Calculated properties

## C₁₀H₂₈ClN₅O₁₁S in No. 5
r2SCAN+rVV10 results
number of electrons in occupied 2p states per C atom: 2.7
mean energy of the filled carbon 2p states measured from the valence band edge: -4.91 eV
number of electrons in occupied 1s states per H atom: 0.6
mean energy of the filled hydrogen 1s states measured from the valence band edge: -5.83 eV
number of electrons in occupied 2p states per O atom: 4.7
mean energy of the filled oxygen 2p states measured from the valence band edge: -3.15 eV

## Sr2SiO4 in Fddd, at 300 K
r2SCAN meta-GGA results
lattice heat conductivity: 4.5 W/(m K)
isotopically pure lattice thermal conductivity: 4.5 W/(m K)
lattice thermal conductivity κL for 100 nm grains: 3.4 W/(m K)
phonon thermal diffusivity: 2.2 mm²/s
ρc_v: 2.05 MJ/(m³ K)
mode-heat-capacity-weighted average anharmonic linewidth as a percentage of frequency: 2.4

## C8H20Cl5Hg2N in P-1
r2SCAN+rVV10 results
number of electrons in occupied 2p states per C atom: 3.1
mean energy of the filled carbon 2p states measured from the valence band edge: -4.01 eV
number of electrons in occupied 3p states per Cl atom: 5.6
mean energy of the filled chlorine 3p states measured from the valence band edge: -1.24 eV

## Ti3Ru4Al in Pmmm
r2SCAN meta-GGA results
DOS at the Fermi level: 0.29 per eV per atom